HSE06 gives ordered MgS0.5Se0.5 (#166) a calculated smallest valence-to-conduction band gap at the same k-point of 3.703 eV.
r2SCAN predicts that Sc4PtTe (#11) has a crystal density of 6.34 g cm⁻³, an E_hull (compound itself excluded from the hull) of 38 meV per atom, a cohesive energy (E_coh) of 4.95 eV/atom and a total DOS at the Fermi energy of 0.67 per eV per atom.
r2SCAN gives GaZrTe (P4/nmm) a shortest Ga–Ga distance of 2.74 Å and a minimum Zr–Te interatomic distance of 2.93 Å.
r²SCAN+rVV10 predicts that NbP (101) on top of CaMg2N2 (0001) has a shortest nearest-neighbor distance across the interface of 1.95 Å and an interfacial dipole energy of 2.41 eV.
r2SCAN gives Lu2Rh2O7 (Fd-3m) a density of states at the Fermi level of 0.25 per eV per atom.
r2SCAN predicts that Ni2ZnP (#62) has a C44 of 92.1 GPa, a C55 of 52.5 GPa and a C66 of 92.7 GPa.
r²SCAN+rVV10 gives KTl2InBr4 (#10) a formation energy from the elements of -1.12 eV/atom.
r²SCAN+U predicts that La2Mn3Sb3O14 (#12) has a ⟨q_Bader⟩(La) of 2.18 e, a ⟨q_Bader⟩(Mn) of 1.67 e, a ⟨q_Bader⟩(Sb) of 3.09 e and a ⟨q_Bader⟩(O) of -1.33 e.
r²SCAN+rVV10 and r²SCAN predicts that ordered W0.875Mo0.125Se2 (#187) has an average LO phonon energy of 33 meV.
r²SCAN+rVV10 predicts that BaSrAuI (#160) has an n-type DOS effective mass of 1.4 m₀, a N_c at 300 K of 4.3e+19 cm^-3, an energy separation to the next conduction band of 0.74 eV, a hole mass of 0.22 m₀, a valence band DOS mass of 1.3 m₀ and an effective valence band density of states (300 K) of 3.8e+19 cm^-3.
r²SCAN+rVV10 gives PbF2 (110) with a Ti (0001) overlayer (remark: the interface didn't stay intact; this method failed its lab check) an interfacial work of separation of 2.94 J m⁻², an effective work of adhesion min(W_sep, 2γ_metal) of 2.94 J m⁻² and a contact angle of 77 degrees.
r2SCAN gives Mg3CuAl3Si2 (P-62m) a wavelength of the dip in R(λ) of 560 nm and a reflectance at the local minimum of the reflection spectrum of 57 %.
r2SCAN gives Y2RuIr (#123) a calculated E_gap with SO coupling of 0.00 eV.
LDA predicts that the LiAgC2 (11-20) surface (#187) (thickness t = 9.4 Å) has a surface electron affinity χ of 4.73 eV.
r2SCAN gives ordered NbSe0.25S0.75 (#187) a compression modulus of 180 GPa.
MS-PBEl predicts that helium (#194) has a calculated smallest valence-to-conduction band gap at the same k-point of 19.13 eV.